Calculated properties

monoclinic MgCoP4O12 [C2/c] (absolute temperature 600 K) was studied in r2SCAN+U, where its polycrystalline lattice thermal conductivity (100 nm grain size) equals 1.4 W m⁻¹ K⁻¹ and its volumetric heat capacity at constant volume equals 2.96 MJ/(m³ K).